r²SCAN run on AgCuLaSn2 (I-4m2) finished: unit cell volume = 232.9 Å³, number of atoms in the cell = 10, volume per atom = 23.29 Å³
HSE06 run on Cu2GaMg (Fm-3m) finished: cell volume V (16 atoms) = 226.3 Å³
LAK run on LiN2Ta (I-42d) finished: unit cell volume (16 atoms) = 214.8 Å³, volume per atom = 13.42 Å³
MACE-MPA-0 (machine-learned potential) run on InLiSe (P4/mmm) finished: unit cell volume (3 atoms) = 79.05 Å³
MS-B86bl run on ZrPt2 (I4/mmm) finished: unit cell volume (6 atoms) = 103.5 Å³
HSE06 run on AlV3 (P4/mmm) finished: volume of the unit cell = 54.33 Å³, number of atoms in the cell = 4, volume per atom = 13.58 Å³
r2SCAN+rVV10 run on Lu2O2Sb (I4/mmm) finished: unit cell volume = 181.6 Å³, number of atoms in the cell = 10, volume per atom = 18.16 Å³
Stillinger-Weber (force field) run on S2Se4TeZn7 (Cm) finished: cell volume (Z = 2) = 639.8 Å³, volume per atom = 22.85 Å³